Computed values

When Imma SiB3(100) on Fm-3m PbTe(100) is calculated with r2SCAN+rVV10 with HSE06 band edges, the valence offset (film less substrate) is -1.10 eV and the conduction offset (film less substrate) is 0.706 eV.

When ZrOS(110) covered by MgSe(100) is calculated with r2SCAN+rVV10 with HSE06 band edges, the valence offset (film less substrate) is 1.17 eV and the conduction offset (film less substrate) is 0.22 eV.

We ran r2SCAN+rVV10 with HSE06 band edges on SrGeTeO6(0001) covered by CaF2(111) and found that its valence offset (film less substrate) is -3.47 eV and its conduction offset (film less substrate) is 0.777 eV.

We ran r2SCAN+rVV10 with HSE06 band edges on AgGaTe2(110) covered by ZrSiO4(110) and found that its valence offset (film less substrate) is -4.02 eV and its conduction offset (film less substrate) is 1.41 eV.

We ran r2SCAN+rVV10 with HSE06 band edges on rhombohedral LaAlO3(10-14) covered by La2Hf2O7(110) and found that its valence offset (film less substrate) is 0.12 eV and its conduction offset (film less substrate) is 0.78 eV.

When Sr2Ge(100) covered by Si2N2O(110) is calculated with r2SCAN+rVV10 with HSE06 band edges, the valence offset (film less substrate) is -3.46 eV and the conduction offset (film less substrate) is 2.40 eV.

When Sr2In2O5(100) covered by InN(11-20) is calculated with r2SCAN+rVV10 with HSE06 band edges, the valence offset (film less substrate) is -0.82 eV and the conduction offset (film less substrate) is -2.43 eV.

When ZnSe(110) covered by Si3Ge(112) [diamond structure (110)] is calculated with r2SCAN+rVV10 with HSE06 band edges (remark: not checked against measurements), the valence offset (film less substrate) is 1.07 eV and the conduction offset (film less substrate) is -0.45 eV.